Calculated properties

formula; space group; system; theory; remark; result; experiment
BaGa₂Ge₂O₈; No. 14; -; r2SCAN shifted to the HSE06 gap; -; "lowest photon energy with direct absorption coefficient α_dir ≥ 1 μm⁻¹ 5.63 eV; calculated excess of the optical onset over the energy gap 0.31 eV; lowest photon energy with direct absorption coefficient α_dir ≥ 10 μm⁻¹ 6.14 eV; coefficient of direct absorption for 589 nm light 0.00 per μm; maximum theoretical PV efficiency for a 0.5-micrometer-thick absorber (direct absorption only) 0.0 %"; -
Ra₃Y₂MoO₉; No. 164; -; r2SCAN + spin-orbit coupling; -; "split-off energy Δ_so 0.066 eV; valence-band spin-splitting energy 0.00 meV; valence-band spin-splitting constant 0.00 eV Å; conduction-band spin splitting Δ_c 0.00 meV; linear spin-splitting coefficient of the conduction band 0.00 eV Å"; -
Y3NiRh; P21/m; -; DFT (r2SCAN); -; density of states at the Fermi energy 0.70 per eV per atom; -
P-4m2 AlGaAs2(100) [zincblende (110)] on Fm-3m CaF2(110); -; -; r2SCAN+rVV10 with HSE06 band edges; -; "valence band lineup (AlGaAs₂ measured from CaF₂) 6.79 eV; conduction band lineup (AlGaAs₂ measured from CaF₂) -0.95 eV"; -
MgAl₂O₄(110) on RbBr(110); -; -; r2SCAN+rVV10; -; "work of separation W_sep 0.470 J/m2; smallest cross-interface atomic separation 2.49 Å; interface dipole Δ 0.911 eV"; -
W(110) on a Ti-terminated TiB₂(0001) substrate; -; -; r2SCAN+rVV10; -; "work of separation W_sep 6.14 J/m2; adhesion work (no more than twice the surface energy of the metal) 6.14 J/m2; contact angle (CA) 55 deg; separation between the metal and substrate slabs 2.32 Å"; -
Fe₃Al (triiron aluminide); No. 139; (100) slab, 4.0 Å film; HISS; -; calculated band gap 0.00 eV; bulk Fe3Al (Fm-3m): band gap = 0 eV (metallic, no gap)
Sc2ZrZnN; P4/mmm; -; DFT (r2SCAN); metallic, and in good metals electrons carry most of the heat; "Pugh ratio (K/G) 1.31; P-wave velocity V_P 7.06 km s⁻¹; transverse speed of sound 4.34 km s⁻¹; Debye-averaged speed of sound 4.79 km s⁻¹; Debye temperature 555 K; minimum lattice thermal conductivity 1.3 W m⁻¹ K⁻¹"; -
Nb₂Te; No. 129; -; r2SCAN+D4; -; "energy cost of exfoliation per unit area (ΔE_exf) 24.4 meV Å⁻²; E_exf (no vdW term) 9.05 meV Å⁻²"; -
amorphous 66.7SiO₂-16.7B₂O₃-16.7Na₂O (mol%); -; -; r2SCAN+rVV10; "a learned potential made the glass; the cells have voids"; "harmonic lattice specific heat C_V at 100 K 0.336 kJ/(kg K); harmonic lattice specific heat C_V at 150 K 0.492 kJ/(kg K); harmonic lattice specific heat C_V at 200 K 0.620 kJ/(kg K); harmonic lattice specific heat C_V at 250 K 0.726 kJ/(kg K); harmonic lattice specific heat C_V at room temperature 0.816 kJ/(kg K); harmonic lattice specific heat C_V at 400 K 0.956 kJ/(kg K)"; -
ordered Ba₀.₇₅Ca₀.₂₅Al₂; No. 160; -; DFT (r2SCAN); -; "unscreened free-electron (Drude) plasma energy 4.48 eV; minimum unscreened plasma energy over polarizations 4.38 eV; energy of the lowest-lying plasmon 11.47 eV; negative of the ratio of the real to the imaginary part of the permittivity at 633 nm 0.46; α_s (opaque sample) 36 %; fraction of daylight transmitted by a 10-nm-thick film 24 %"; -
La₂PdPt₃Si₄; No. 115; -; DFT (r2SCAN); -; Fermi-level DOS including spin-orbit effects 0.49 per eV per atom; -
KCOF₃ (potassium trifluoromethoxide); No. 14; -; r2SCAN + spin-orbit coupling; -; "valence-band spin-splitting energy 0.00 meV; valence-band spin-splitting constant 0.00 eV Å; conduction-band spin splitting Δ_c 0.00 meV; linear spin-splitting coefficient of the conduction band 0.00 eV Å"; -
Co₃IrGa₄; No. 139; -; DFT (r2SCAN); -; "Re ε_r at 633 nm wavelength 0.20; imaginary part of the dielectric function at 633 nm 17"; -
MnTaVO6; P-31c; -; r2SCAN+U; -; net spin moment 0.00 μB per atom; -
La₄AgIn₁₂; No. 229; -; DFT (r2SCAN); -; "ε_2^inter(3 eV) 9.4; ε_2^inter(5 eV) 7.7"; -
YHfGa₆; No. 123; -; DFT (r2SCAN); -; "modulus of rigidity 38.5 GPa; Young modulus 101 GPa; Poisson's ratio σ 0.31; theoretical density 7.95 g/cm³; modulus of hydrostatic compression 87.9 GPa; A^U 0.05"; -
K₂LiRhH₆; No. 164; -; DFT (r2SCAN); -; atomic volume 13.8 A^3/atom; -
In₂GeTe; No. 122; -1.6% biaxial strain in the (001) plane; PET-MAD-S 1.6 (machine-learned potential); without LO-TO splitting; highest-frequency Γ mode without LO–TO splitting 248 1/cm; -
ZnGa2HfS6; C2/m; -; r2SCAN+rVV10; -; formation enthalpy -1.14 eV/atom; -
Mg₂ZnN₂; No. 139; at 300 K; DFT (r2SCAN); -; "median heat-carrier MFP 38 nm; median v_g of heat-carrying phonons 4.4 km s⁻¹; median lifetime of heat-carrying phonons 8.3 ps"; -
VAu₅(001) slab; No. 65; outermost layer half a plane of Au, subsurface VAu₂; DFT (r2SCAN); -; vacuum work function 4.77 eV; -
η-Ti₄Zn₂N(100) slab; -; -; DFT (r2SCAN); -; vacuum work function 4.07 eV; -
Zn₄B₆O₁₂Se; No. 217; -; DFT (r2SCAN); -; "rate of change of the band gap with pressure 37.8 meV/GPa; calculated bandgap volume deformation potential α_V -7.21 eV; calculated rate of change of the minimum vertical gap with the natural logarithm of volume -7.21 eV; modulus of hydrostatic compression 191 GPa"; -